First-principles data

When aluminum antimonate (AlSbO4) (space group #65) is calculated with r2SCAN, the phonon entropy at 50 K is 1.8 J/(mol K), the phonon entropy at 100 K is 12.6 J/(mol K), the phonon entropy at 200 K is 45.6 J/(mol K), the phonon entropy at 298 K is 80.4 J/(mol K), the phonon entropy at 600 K is 164.4 J/(mol K) and the phonon entropy at 1000 K is 235.8 J/(mol K).
When CdAsP (space group #24) is calculated with r2SCAN, the phonon entropy at 50 K is 15.9 J/(mol K), the phonon entropy at 100 K is 39.9 J/(mol K), the phonon entropy at 200 K is 77.7 J/(mol K), the phonon entropy at 298 K is 104.1 J/(mol K), the phonon entropy at 600 K is 154.2 J/(mol K) and the phonon entropy at 1000 K is 191.7 J/(mol K).
We ran r2SCAN on Fe15Co (space group #221) and found that its phonon entropy at 50 K is 16 J/(mol K), its phonon entropy at 100 K is 94 J/(mol K), its phonon entropy at 200 K is 275 J/(mol K), its phonon entropy at 298 K is 413 J/(mol K), its phonon entropy at 600 K is 678 J/(mol K) and its phonon entropy at 1000 K is 878 J/(mol K).
When YRh3B2 (space group P6/mmm) is calculated with r2SCAN, the phonon entropy at 50 K is 16.2 J/(mol K), the phonon entropy at 100 K is 52.8 J/(mol K), the phonon entropy at 200 K is 117.6 J/(mol K), the phonon entropy at 298 K is 166.2 J/(mol K), the phonon entropy at 600 K is 262.8 J/(mol K) and the phonon entropy at 1000 K is 337.2 J/(mol K).
We ran r2SCAN+U on Ba3MnRu2O9 (space group #164) and found that its phonon entropy at 50 K is 24 J/(mol K), its phonon entropy at 100 K is 94 J/(mol K), its phonon entropy at 200 K is 237 J/(mol K), its phonon entropy at 298 K is 351 J/(mol K), its phonon entropy at 600 K is 585 J/(mol K) and its phonon entropy at 1000 K is 770 J/(mol K).
We ran r2SCAN on cesium indium pyrophosphate (CsInP2O7) (space group #14) and found that its phonon entropy at 50 K is 28 J/(mol K), its phonon entropy at 100 K is 75 J/(mol K), its phonon entropy at 200 K is 158 J/(mol K), its phonon entropy at 298 K is 226 J/(mol K), its phonon entropy at 600 K is 374 J/(mol K) and its phonon entropy at 1000 K is 502 J/(mol K).
When zinc-blende CdTe (space group F-43m) is calculated with r2SCAN+rVV10, the phonon entropy at 50 K is 21.4 J/(mol K), the phonon entropy at 100 K is 45.2 J/(mol K), the phonon entropy at 200 K is 76.2 J/(mol K), the phonon entropy at 298 K is 95.4 J/(mol K), the phonon entropy at 600 K is 129.8 J/(mol K) and the phonon entropy at 1000 K is 155.2 J/(mol K). Experiment gives CdTe (F-43m) a standard entropy of 100.4 J/(mol K) (298 K).
When NaGdCl4 (space group #2) is calculated with r2SCAN+rVV10, the phonon entropy at 50 K is 29.4 J/(mol K), the phonon entropy at 100 K is 82.8 J/(mol K), the phonon entropy at 200 K is 166.2 J/(mol K), the phonon entropy at 298 K is 221.4 J/(mol K), the phonon entropy at 600 K is 322.8 J/(mol K) and the phonon entropy at 1000 K is 399.0 J/(mol K).
When Sr2ZnAsN (space group #11) is calculated with r2SCAN, the phonon entropy at 50 K is 18.0 J/(mol K), the phonon entropy at 100 K is 58.5 J/(mol K), the phonon entropy at 200 K is 123.0 J/(mol K), the phonon entropy at 298 K is 167.0 J/(mol K), the phonon entropy at 600 K is 250.0 J/(mol K) and the phonon entropy at 1000 K is 313.0 J/(mol K).
We ran r2SCAN on orthorhombic dinickel silicide (Ni2Si) and found that its phonon entropy at 50 K is 3.9 J/(mol K), its phonon entropy at 100 K is 18.6 J/(mol K), its phonon entropy at 200 K is 50.7 J/(mol K), its phonon entropy at 298 K is 75.6 J/(mol K), its phonon entropy at 600 K is 124.5 J/(mol K) and its phonon entropy at 1000 K is 162.0 J/(mol K).
We ran r2SCAN+rVV10 on Sr4As2Te (space group #227) and found that its phonon entropy at 50 K is 54.6 J/(mol K), its phonon entropy at 100 K is 133.7 J/(mol K), its phonon entropy at 200 K is 240.1 J/(mol K), its phonon entropy at 298 K is 307.3 J/(mol K), its phonon entropy at 600 K is 427.7 J/(mol K) and its phonon entropy at 1000 K is 516.6 J/(mol K).
We ran r2SCAN+rVV10 on barium hydride iodide (BaHI) (space group #129) and found that its phonon entropy at 50 K is 22.2 J/(mol K), its phonon entropy at 100 K is 49.8 J/(mol K), its phonon entropy at 200 K is 83.1 J/(mol K), its phonon entropy at 298 K is 105.0 J/(mol K), its phonon entropy at 600 K is 150.0 J/(mol K) and its phonon entropy at 1000 K is 186.3 J/(mol K).
We ran r2SCAN+rVV10 on AcBr3 (space group P63/m) and found that its phonon entropy at 50 K is 30.8 J/(mol K), its phonon entropy at 100 K is 79.2 J/(mol K), its phonon entropy at 200 K is 141.6 J/(mol K), its phonon entropy at 298 K is 180.0 J/(mol K), its phonon entropy at 600 K is 249.2 J/(mol K) and its phonon entropy at 1000 K is 300.0 J/(mol K).
We ran r2SCAN on MgZnGeO4 (space group #91) and found that its phonon entropy at 50 K is 4.2 J/(mol K), its phonon entropy at 100 K is 21.7 J/(mol K), its phonon entropy at 200 K is 70.0 J/(mol K), its phonon entropy at 298 K is 115.5 J/(mol K), its phonon entropy at 600 K is 218.4 J/(mol K) and its phonon entropy at 1000 K is 302.4 J/(mol K).
We ran r2SCAN on K2Ta4O11 (space group R-3c) and found that its phonon entropy at 50 K is 26 J/(mol K), its phonon entropy at 100 K is 90 J/(mol K), its phonon entropy at 200 K is 228 J/(mol K), its phonon entropy at 298 K is 345 J/(mol K), its phonon entropy at 600 K is 598 J/(mol K) and its phonon entropy at 1000 K is 804 J/(mol K).
When Ca2ScAlS5 (space group #36) is calculated with r2SCAN, the phonon entropy at 50 K is 16.2 J/(mol K), the phonon entropy at 100 K is 67.5 J/(mol K), the phonon entropy at 200 K is 169.2 J/(mol K), the phonon entropy at 298 K is 244.8 J/(mol K), the phonon entropy at 600 K is 392.4 J/(mol K) and the phonon entropy at 1000 K is 504.9 J/(mol K).